Computed values

| Compound | Space group | Case | Functional | Remark | Result |
|---|---|---|---|---|---|
| WSiO5 | C2/c | - | r²SCAN with spin–orbit coupling | - | valence spin splitting 0.00 meV; valence spin splitting coefficient α 0.00 eV Å; conduction spin splitting 0.00 meV; conduction spin splitting coefficient α 0.00 eV Å |
| Sn3SeS2 | P-3m1 | - | r²SCAN with spin–orbit coupling | The undoped crystal's own electrons and holes change the coefficient by 10 μV/K or more up to 10¹⁹ per cm³ at 300 K, up to 10²⁰ at 600 K and up to 10²⁰ at 900 K, and the second set's often at heavier doping and lower temperature too. Those values, of which some even have their sign reversed, hang on the gap, and on giving electrons and holes the same relaxation time. r2SCAN usually makes a gap too narrow. HSE06 gives these bands a gap of 0.16 eV | undoped Seebeck coefficient with scattering by density of states (300 K) -29 μV/K; undoped Seebeck coefficient with scattering by density of states (900 K) 3 μV/K |
| SnS2 | Fd-3m | Ga on Sn's site | HSE | - | transition level above valence band (+1/-1) 0.72 eV; transition level below conduction band (+1/-1) 1.35 eV |
| Na2AlH5 (sodium aluminum hydride) | P4/mmm | (110) in-plane biaxial strain of +1.2% | r²SCAN | - | onset of strong absorption (10 per μm) 5.352 eV; reflectance at 589 nm 7.533 %; refractive index at 589 nm 1.757; extinction coefficient at 589 nm 0.000; refractive index at 193 nm 2.538; extinction coefficient at 193 nm 0.696 |
| Ba2AgAu3Sb4 (barium silver gold antimonide) | P-4m2 | - | r²SCAN+rVV10 | - | formation energy -0.65 eV/atom |
| Cd2InAsS2 | Pmn21 | - | HSE | - | net magnetic moment 0.00 μB/atom |
| AgSbTeO6 | P-31c | - | r²SCAN shifted to the HSE06 gap | - | refractive index at 589 nm (across c) 2.05; refractive index at 589 nm (along c) 2.00 |
| Hf-Mo-Pt compound Hf3Mo2Pt | P-3m1 | - | r²SCAN | - | width of hyperbolic range 0.00 eV; mean interband ε2 from 800 to 2500 nm 45 |
| Ti-Rh-Au compound TiRhAu | C2/c | - | GGA-PBEsol | - | bulk modulus 201 GPa |
| Mg24Zn7RuO32 | Pm-3m | - | r²SCAN | - | net magnetic moment 0.00 μB/atom |
| Sn2Zn2TeSSe2 | P3m1 | - | optPBE-vdW | - | formation energy -0.41 eV/atom |
| VMoNbS6 (vanadium molybdenum niobium sulfide) | Cm | (001) in-plane biaxial strain of -1% | r²SCAN+D3(BJ) | without LO-TO splitting | highest zone-center phonon frequency 437 cm-1 |
| Pb2FePuO8 (lead iron plutonium oxide) | Cmmm | - | r²SCAN shifted to the HSE06 gap | - | refractive index at 589 nm (along a) 2.50; refractive index at 589 nm (along b) 2.36; refractive index at 589 nm (along c) 2.63 |
| MnPd4Cu2Te (manganese palladium copper telluride) | R-3m | - | r²SCAN with spin–orbit coupling | - | magnetic anisotropy constant -0.36 MJ/m³; magnetic anisotropy energy -0.27 meV per magnetic atom |
| Hg-Hf-Ti compound HgHf2Ti | P4/mmm | - | r²SCAN | - | lattice constant a 3.078 Å; lattice constant c 8.563 Å; density 12.39 g/cm³; mean distance to the nearest neighbour 3.020 Å |
| CaRhSn | Pnma | - | r²SCAN | - | elastic constant (C44) 42.4 GPa; elastic constant (C55) 28.0 GPa; elastic constant (C66) 21.3 GPa |
| PbAmF7 | P21 | - | r²SCAN | - | energy above hull 36 meV/atom; cohesive energy 4.19 eV/atom; density 6.39 g/cm³; formation energy with spin-orbit coupling -2.924 eV/atom |
| Y3WB7 (yttrium tungsten boride) | Cmcm | - | r²SCAN | - | elastic constant (C11) 353 GPa; elastic constant (C12) 90.2 GPa; elastic constant (C13) 82.6 GPa; elastic constant (C22) 326 GPa; elastic constant (C23) 91.3 GPa; elastic constant (C33) 395 GPa |
| Y3RuO7 (yttrium ruthenium oxide) | Amm2 | - | r²SCAN and HSE06 | signs depend on the cell's orientation | piezoelectric stress coefficient (e15) 0.11 C/m²; piezoelectric stress coefficient (e24) -0.09 C/m²; piezoelectric stress coefficient (e31) 0.87 C/m²; piezoelectric stress coefficient (e32) -0.83 C/m²; piezoelectric stress coefficient (e33) -3.28 C/m² |
| CaPd3B (calcium palladium boride) | P2_1/m | - | r²SCAN | - | nearest neighbours (Pd–B) 2.06 Å; nearest neighbours (Ca–Pd) 2.84 Å |
| Pd-Ag compound Pd5Ag4 | I4/mmm | - | r²SCAN | - | shear modulus 46.5 GPa; Young's modulus 126 GPa; Poisson ratio 0.35; density 11.2 g/cm³; hydrostatic bulk modulus 144 GPa; universal anisotropy index 1.3 |
| 4H-Ge | P63/mmc | -2.4% uniaxial strain along [11-20], other dimensions held | SG4 | - | lowest optical phonon at the zone centre (negative if imaginary) 45.27 cm⁻¹ |
| K2AlGaTe4 (potassium aluminum gallium telluride) | I-42m | - | SevenNet-0 (machine-learned potential) | without LO-TO splitting | highest zone-center phonon frequency 288 cm-1 |
| KNpI6 (potassium neptunium iodide) | C2/m | - | r²SCAN+rVV10 shifted to the HSE06 gap | - | calculated onset above band gap 0.23 eV; onset of direct absorption at 10 per μm 1.28 eV; direct absorption at 589 nm 15 per μm; efficiency of an ideal solar cell 0.5 μm thick by direct absorption 7.8 % |